Simulation summary

Ni2Cu3Zn2 (space group P-1)
functional: r²SCAN
second-order elastic constant C<sub>11</sub>: 264 GPa
second-order elastic constant C<sub>12</sub>: 123 GPa
second-order elastic constant C<sub>13</sub>: 106 GPa
second-order elastic constant C<sub>22</sub>: 240 GPa
second-order elastic constant C<sub>23</sub>: 131 GPa
second-order elastic constant C<sub>33</sub>: 254 GPa

CsYbTe<sub>4</sub> (cesium ytterbium telluride) (space group P4/nbm)
functional: r2SCAN+rVV10
second-order elastic constant C<sub>11</sub>: 56.1 GPa
second-order elastic constant C<sub>12</sub>: 27.6 GPa
second-order elastic constant C<sub>13</sub>: 14.1 GPa
second-order elastic constant C<sub>33</sub>: 44.1 GPa
second-order elastic constant C<sub>44</sub>: 12.4 GPa
second-order elastic constant C<sub>66</sub>: 37.5 GPa